| Crystal | Space group | Functional | Inverse volume compressibility [GPa] |
|---|---|---|---|
| Sr₃MnRuO₇ | I4mm | r2SCAN+U | 133 |
| C₃₂H₂₂Cd₂N₆O₁₄ | P1̄ | r2SCAN+rVV10 | 13.4 |
| Fe13Si3 | Pm-3m | r2SCAN | 162 |
| MgTi₅O₁₀ | P2₁/m | r2SCAN+U | 182 |
| Zr₁₂Co₆Sn | Im3̄ | r2SCAN | 106 |
| Ni₅S₄ | I4̄2m | r2SCAN | 118 |
| CaMgNbO₄F | C2/c | r2SCAN | 78.3 |
| Y₅In₂Sn | I4/mcm | r2SCAN | 56.3 |